Within r2SCAN+rVV10, Rb₅Zr₄F₂₁ [P2₁] is found to have an elastic shear modulus of 16 GPa and a modulus of elasticity in tension of 41 GPa. TiCo4Al [F-43m] was studied in r²SCAN, where its Drude plasma energy ħΩ_p equals 3.36 eV, its r.m.s. Fermi speed equals 2.27 ×10⁵ m/s, its resistivity–mean free path product (ρλ) equals 10.6 ×10⁻¹⁶ Ω m² and its transport spin polarization equals -5 %. Within DFT-LDA, HfVSnS₆ [P3m1] (non-spin-polarized) is found to have a calculated electronic band gap of 0.00 eV. Within LAK, alunite (KAl₃(SO₄)₂(OH)₆) is found to have an isotropic shear modulus of 55.6 GPa, an isotropic modulus of elasticity E of 133 GPa, an isotropic transverse contraction ratio of 0.192, an elastic constant C11 of 200 GPa, an elastic constant C12 of 54.2 GPa and an elastic constant C13 of 31.9 GPa.